Computed values

r²SCAN with HSE06 band edges run on TiGe2/c-BN(001) Schottky contact (remark: this method failed its lab check) finished: ΦBn = 3.54 eV, ΦBp = 2.25 eV
r²SCAN+rVV10 with HSE06 band edges run on WB(001) [I41/amd] on top of MoS2(0001) [P63/mmc] (remark: this method failed a lab check: a barrier's change between two metals on one substrate) finished: ΦBn = 0.37 eV, ΦBp = 1.07 eV
r²SCAN with HSE06 band edges run on Hf3Si2/ZnSe(110) Schottky contact (remark: this method failed a lab check: a barrier's change between two contacts on one III–V crystal; this method failed a lab check: a barrier's change between two nitrides or other such compounds on Si or Ge) finished: ΦBn = 0.64 eV, ΦBp = 1.65 eV
r²SCAN run on As substituting for Ge at the NiGe(212)/Ge(001) interface, 1.55·10¹⁴ at./cm² (remark: the Fermi level reaches a band edge; an idealized interface; this method failed its lab check) finished: electron Schottky barrier height = 0.25 eV, p-type Schottky barrier height = 0.11 eV
r²SCAN+rVV10 with HSE06 band edges run on SmRh(110) [Pm-3m] on top of Sr2SnS4(010) [Ama2] (remark: this method failed a lab check: a barrier's change between two metals on one substrate; 4f levels left out) finished: ΦBn = 0.32 eV, ΦBp = 3.26 eV
r²SCAN+rVV10 with HSE06 band edges run on ScAl3(110) [Pm-3m] on top of ScVO4(101) [I41/amd] (remark: this method failed a lab check: a barrier's change between two metals on one substrate) finished: ΦBn = 0.22 eV, ΦBp = 3.92 eV
r²SCAN+rVV10 with HSE06 band edges run on TaB2(10-11) [P6/mmm] on top of CsAu(110) [Pm-3m] (remark: this method failed a lab check: a barrier's change between two metals on one substrate) finished: ΦBn = 0.13 eV, ΦBp = 0.94 eV
r²SCAN with HSE06 band edges run on Ir2Si/Si(110) Schottky contact, with Pt segregation (remark: this method failed its lab check) finished: ΦBn = 0.69 eV, ΦBp = 0.43 eV